Calculated properties

Crystal  Symmetry  Method  Result
MgYCu2  No. 194  MS-B86bl  volume of the unit cell (Z = 2) 149.7 Å³; volume per atom 18.71 Å³
niobium (Nb)  -  GFN1-xTB (tight binding)  unit cell volume 38.21 Å³; number of atoms in the cell 2
CsZr6C4Bi3  No. 166  r2SCAN  conventional cell volume (hexagonal axes, 84 atoms) 1876 Å³; volume per atom 22.33 Å³
In3Cu5O4  Cm  r2SCAN  unit cell volume 379.9 Å³; number of atoms in the cell 24; volume per atom 15.83 Å³
Ta2Nb3C5  C2/m  SevenNet-l3i5 (machine-learned potential)  conventional cell volume 227.2 Å³; number of atoms in the cell 20
HfTaTe4  No. 10  PBE+D3(BJ)  conventional cell volume (Z = 1) 159.4 Å³
HfNiSi3  Cmmm  MACE-MPA-0 (machine-learned potential)  cell volume 301.4 Å³; number of atoms in the cell 20
Zr3TiBi2P2  No. 156  SevenNet-l3i5 (machine-learned potential)  conventional cell volume 172.8 Å³; number of atoms in the cell 8; volume per atom 21.60 Å³
BaSrHgSb2  Cmc21  r2SCAN  cell volume V (20 atoms) 711.0 Å³
BCT-zinc oxide  -  HSE06  cell volume (8 atoms) 100.0 Å³; volume per atom 12.50 Å³
WMoO6  No. 191  LDA  unit cell volume 354.6 Å³; number of formula units Z 3
Pb5Au2O8  I4/mmm  SG4  unit cell volume 466.2 Å³; number of atoms in the cell 30; volume per atom 15.54 Å³
Au5Sn  No. 65  r2SCAN  unit cell volume 221.5 Å³; number of atoms in the cell 12
barium cyanamide (BaCN2)  No. 166  PBEsol  unit cell volume (hexagonal axes, Z = 3) 241.0 Å³
Ta5VC6  No. 164  PBE  unit cell volume (Z = 1) 130.7 Å³
CoIn2  I4/mcm  PBEsol  volume of the conventional unit cell (12 atoms) 219.2 Å³; volume per atom 18.27 Å³